Computed values

formula	functional	Ev(BaAgP) - Ev(ScNiSb) [eV]	Ec(BaAgP) - Ec(ScNiSb) [eV]
film of P6_3/mmc BaAgP (10-10) on F-43m ScNiSb (100), lattice match 3	r2SCAN+rVV10 with HSE06 band edges	0.0809	0.456